Calculated properties

When tetragonal Gd1 Pt2 Si2 in P4/nmm is calculated with PBE, the crystal density is 11.38 g/cc, the decomposition energy (negative if stable) is -83 meV atom⁻¹, the cohesive energy is 5.87 eV atom⁻¹ and the DOS at the Fermi level is 0.54 per eV per atom.